Simulation summary

With r²SCAN+rVV10, we obtain for GdPb11SbTe17 (P1) a conventional cell volume (30 atoms) of 1003 Å³.
With r²SCAN, we obtain for Co3Fe2Zr (P6/mmm) a cell volume (Z = 1) of 79.98 Å³ and a volume per atom of 13.33 Å³.